Fddd TiSi2(001) on P63/mmc Ti2AlC(0001) was studied in r²SCAN+rVV10, where its work of separation equals 4.28 J m-2, its shortest film–substrate distance equals 2.51 Å and its work function of the film minus that of the substrate equals -1.04 eV.
Within r²SCAN+rVV10, a tungsten(110)/barium fluoride (111) stack (remark: this method failed a lab check: a work of adhesion's change between two substrates) is found to have a work of separation of 0.78 J m-2, a Wad (capped at 2γ_metal) of 0.78 J m-2 and a contact angle of 143 deg.
P6/mmm ThNi2(10-10) on Pnma LaInO3(100) was studied in r²SCAN+rVV10 (remark: this method failed a lab check: work of separation), where its work of separation equals 2.70 J m-2.
Within r²SCAN+rVV10, dinickel silicide (100) [Pnma]/barium disilicate (100) [Pnma] (remark: this method failed a lab check: work of separation) is found to have a work of separation of 0.74 J m-2.
Within r²SCAN+rVV10, ThIr5(10-10) [P6/mmm]/gallium arsenide (110) [F-43m] (remark: this method failed a lab check: work of separation) is found to have a work of separation of 2.51 J m-2.
diniobium carbide (100) [Pnma]/AgScSe2(10-12) [P-3m1] was studied in r²SCAN+rVV10 (remark: this method failed a lab check: work of separation), where its work of separation equals 2.08 J m-2.
Fm-3m YSb(100) on P42/mnm CoGa3(001) was studied in r²SCAN+rVV10, where its work of separation equals 1.82 J m-2, its shortest film–substrate distance equals 2.58 Å and its work function of the film minus that of the substrate equals -0.605 eV.
an iron(110)/aluminum fluoride (01−12) stack was studied in r²SCAN+rVV10 (remark: this method failed a lab check: a work of adhesion's change between two substrates), where its work of separation equals 0.64 J m-2, its Wad (capped at 2γ_metal) equals 0.64 J m-2 and its contact angle equals 141 deg.
bismuth dioxide (100) [C2/c]/rubidium selenide (110) [Fm-3m] was studied in r²SCAN+rVV10, where its work of separation equals 0.77 J m-2, its shortest film–substrate distance equals 2.64 Å and its interface dipole equals 0.45 eV.
Cu2HgGeS4(001) [I-42m]/Ga2AsP(100) [P-4m2] [zincblende (110)], lattice match 2 was studied in r²SCAN+rVV10, where its work of separation equals 0.533 J m-2, its shortest film–substrate distance equals 2.25 Å and its interface dipole equals -0.313 eV.
Sc5Si3(10-10) [P63/mcm]/nickel diantimonide (110) [Pnnm] was studied in r²SCAN+rVV10, where its work of separation equals 2.55 J m-2, its shortest film–substrate distance equals 2.29 Å and its work function of the film minus that of the substrate equals -1.41 eV.
Within r²SCAN+rVV10, Pnnm FeSe2(101) on Fm-3m MgO(100) is found to have a work of separation of 0.432 J m-2, a shortest film–substrate distance of 3.00 Å and an interface dipole of 0.323 eV.
Within r²SCAN+rVV10, molybdenum phosphide (10-10) [P-6m2]/dicobalt silicide (100) [Pnma] is found to have a work of separation of 4.34 J m-2, a shortest film–substrate distance of 2.11 Å and a work function of the film minus that of the substrate of 1.36 eV.
Within r²SCAN+rVV10, zirconia(101) [P42/nmc]/Sb2TeSe2(0001) [R3m] is found to have a work of separation of 0.32 J m-2 and a shortest film–substrate distance of 3.25 Å.
Within r²SCAN+rVV10, LiC(101) [Immm]/La2TiO5(100) [Pnma] is found to have a work of separation of 1.03 J m-2, a shortest film–substrate distance of 1.81 Å and an interface dipole of -0.62 eV.
platinum(111) [Fm-3m]/molybdenum mononitride (11-20) [P63mc], lattice match 2 was studied in r²SCAN+rVV10, where its work of separation equals 3.87 J m-2, its shortest film–substrate distance equals 2.09 Å and its work function of the film minus that of the substrate equals 1.67 eV.
Within r²SCAN+rVV10, zinc tungstate (010) [P2/c]/Ag2SiS3(001) [P21/c] is found to have a work of separation of 0.461 J m-2, a shortest film–substrate distance of 2.48 Å and an interface dipole of 0.0340 eV.
P4/nmm ThOS(001) on F-43m InSb(110) was studied in r²SCAN+rVV10, where its work of separation equals 0.26 J m-2, its shortest film–substrate distance equals 3.45 Å and its interface dipole equals 0.31 eV.
Within r²SCAN+rVV10, nickel(111) [Fm-3m]/tantalum digermanide (0001) [P6222] is found to have a work of separation of 3.89 J m-2, a shortest film–substrate distance of 2.25 Å and a work function of the film minus that of the substrate of 0.413 eV.
Within r²SCAN+rVV10, dinickel silicide (001) [Pnma]/gadolinium gallium garnet (110) [Ia-3d] (remark: this method failed a lab check: work of separation) is found to have a work of separation of 2.29 J m-2.
a cobalt aluminide (110)/divanadium carbide (111) stack was studied in r²SCAN+rVV10, where its work of separation equals 3.44 J m-2, its Wad (capped at 2γ_metal) equals 3.44 J m-2, its contact angle equals 73.2 deg and its film–substrate separation equals 1.59 Å.
cadmium telluride (100) [F-43m]/zinc antimonate (100) [P42/mnm] was studied in r²SCAN+rVV10, where its work of separation equals 0.94 J m-2, its shortest film–substrate distance equals 1.95 Å and its interface dipole equals -0.71 eV.
Pt2Si3(0001) [P63/mmc]/copper(II) sulfide (0001) [P63/mmc] was studied in r²SCAN+rVV10, where its work of separation equals 3.19 J m-2, its shortest film–substrate distance equals 2.12 Å and its work function of the film minus that of the substrate equals 0.08 eV.
an aluminum(111)/vanadium monoboride (101) stack was studied in r²SCAN+rVV10, where its work of separation equals 3.37 J m-2, its Wad (capped at 2γ_metal) equals 2.06 J m-2, its contact angle equals 0 deg and its film–substrate separation equals 1.62 Å.